Simulation summary

SnS2 (Pbcn); vdW-DF; softest optical mode frequency at q = 0 (negative if unstable): 20.09 cm^-1
Sr2PdAuIn4 (Amm2); r²SCAN; mean atomic volume: 25 Å³/atom